First-principles data

* SeTi2 (space group P63/mmc, no. 194): DFT (r2SCAN) volume of the unit cell 105.2 Å³, number of atoms in the cell 6
* CdF4Rb2 (space group I4/mmm, no. 139): AM05 cell volume V 275.4 Å³, number of atoms in the cell 14, volume per atom 19.67 Å³
* hcp Lu: PET-MAD-S 1.6 (machine-learned potential) unit cell volume 56.24 Å³, number of atoms in the cell 2, volume per atom 28.12 Å³
* Pt4Ti3 (space group R-3, no. 148): DFT (r2SCAN) volume of the unit cell (hexagonal axes) 659.4 Å³, number of atoms in the cell 42, volume per atom 15.70 Å³
* Ru2Pt2NiAl5 (space group P4mm): DFT (PBE) unit-cell volume (Z = 1) 137.5 Å³
* IrSSn (space group P21/c, no. 14): SevenNet-0+D3(BJ) (machine-learned potential) unit cell volume (12 atoms) 222.7 Å³, volume per atom 18.56 Å³
* CaCd2O4Zn (space group Imma, no. 74): MACE-MPA-0 (machine-learned potential) conventional cell volume (32 atoms) 411.7 Å³
* C2Sr (space group P-1, no. 2): DFT (PBEsol) unit cell volume 55.83 Å³, number of atoms in the cell 3